Calculated properties

## antifluorite lithium selenide (Fm-3m)
r²SCAN results
magnetic moment: 0.00 μB per formula unit

## RhNiF6 (R-3)
HSE results
total spin moment: 3.00 μB per formula unit

## Sb2RuFeO6 (R3)
r²SCAN results
remark: another spin order may be lower
total magnetic moment: 4.07 μB/formula unit

## Rb2LiScF6 (Fm-3m)
r²SCAN results
total magnetic moment: 0.00 μB per formula unit